Computed values

When a missing O atom neighboring a missing O atom in zinc oxide is calculated with HSE06, the pair binding energy (energy released on pairing) for Fermi level in the middle of the gap is -0.45 eV, the pair binding energy (energy released on pairing) for Fermi level at the conduction band minimum is -0.05 eV and the pair binding energy (energy released on pairing) for neutral defects is -0.05 eV. When interstitial O neighboring interstitial O in silicon is calculated with HSE06, the pair binding energy (energy released on pairing) for Fermi level at the valence band maximum is 0.39 eV, the pair binding energy (energy released on pairing) for Fermi level in the middle of the gap is 0.39 eV, the pair binding energy (energy released on pairing) for Fermi level at the conduction band minimum is 0.39 eV and the pair binding energy (energy released on pairing) for neutral defects is 0.39 eV.